Task: estimate the r2SCAN+rVV10 result for Rb2Hg3Se4 in C222.
Answer: volume of the unit cell 541.1 Å³ and number of formula units Z 2

Q: What does r2SCAN meta-GGA give for HfZr2NbO8 in Amm2?
A: The volume of the unit cell (24 atoms) is 266.0 Å³ and the volume per atom is 11.08 Å³.

Task: estimate the DFT (PBE) result for FeCoGa2 in Pmc21.
Answer: volume of the unit cell 104.0 Å³ and number of atoms in the cell 8

Q: What does DFT (PBE) give for rock-salt gallium(III) nitride in Fm-3m?
A: The volume of the unit cell is 78.94 Å³, the number of formula units Z is 4 and the volume per atom is 9.867 Å³.

Q: What does DFT-LDA give for BaLa2O2 in I4/mmm?
A: The volume of the unit cell (Z = 2) is 316.5 Å³.

Q: What does r2SCAN meta-GGA give for Zr2Ni2Sn in P42/mnm?
A: The volume of the unit cell (Z = 4) is 340.6 Å³.

Q: What does r2SCAN meta-GGA give for Mg2AlB4O in P-3m1?
A: The volume of the unit cell (Z = 3) is 215.8 Å³ and the volume per atom is 8.990 Å³.

Q: What does r2SCAN+D3(BJ) give for Ga2SeS in P-3m1?
A: The volume of the unit cell is 185.1 Å³ and the number of formula units Z is 2.

Q: What does DFT (PBEsol) give for MnMoP2 in P63/mmc?
A: The volume of the unit cell (8 atoms) is 104.6 Å³.

Task: estimate the HSE06 hybrid DFT result for MgHgGe2As4 in I-4.
Answer: volume of the unit cell 399.9 Å³, number of atoms in the cell 16 and volume per atom 24.99 Å³

Task: estimate the r2SCAN meta-GGA result for LiBe in Fd-3m.
Answer: volume of the unit cell 177.6 Å³ and number of formula units Z 8

Task: estimate the r2SCAN meta-GGA result for titanium(II) sulfide in P63/mmc.
Answer: volume of the unit cell 59.42 Å³ and number of formula units Z 2

Q: What does r2SCAN+rVV10 give for UNF2 in Cmcm?
A: The volume of the unit cell is 204.3 Å³ and the number of formula units Z is 4.

Task: estimate the DFT-LDA result for SnCd3Se2Te2 in Pm (remark: doubtful).
Answer: volume of the unit cell (8 atoms) 198.4 Å³

Task: estimate the DFT (PBE) result for Ga2Al2SiO8 in C2/m.
Answer: volume of the unit cell (Z = 2) 265.6 Å³

Task: estimate the PET-OMAD-S (machine-learned potential) result for HfTi3Si4 in Pmmm.
Answer: volume of the unit cell 119.4 Å³ and number of formula units Z 1

Q: What does MACE-MPA-0 (machine-learned potential) give for TiMn2 in P63/mmc?
A: The volume of the unit cell (Z = 4) is 152.1 Å³ and the volume per atom is 12.68 Å³.

Q: What does r2SCAN+U give for CsCr2OsO6 in P6322?
A: The volume of the unit cell is 330.0 Å³, the number of atoms in the cell is 20 and the volume per atom is 16.50 Å³.

Q: What does r2SCAN+U give for K2MoF6 in C2/m?
A: The volume of the unit cell (18 atoms) is 339.1 Å³.

Task: estimate the DFT-LDA result for Pb2CdI6 in P-31m.
Answer: volume of the unit cell (Z = 1) 328.6 Å³

Task: estimate the PET-OMAD-S (machine-learned potential) result for CaAl2Bi2 in R-3m.
Answer: volume of the unit cell (hexagonal axes) 446.7 Å³, number of atoms in the cell 15 and volume per atom 29.78 Å³

Task: estimate the DFT (PBEsol) result for PtPdCo2 in C2/m.
Answer: volume of the unit cell (Z = 2) 103.3 Å³

Q: What does DFT-LDA give for Zn2Cd2S3Se in Pmm2?
A: The volume of the unit cell is 178.1 Å³ and the number of atoms in the cell is 8.

Q: What does r2SCAN meta-GGA give for ScMgRh2Ga2 in P-3m1?
A: The volume of the unit cell (6 atoms) is 94.62 Å³ and the volume per atom is 15.77 Å³.